r2SCAN gives AlGaSe6Zn3 in R3 a mean electron effective mass of 0.19 electron masses.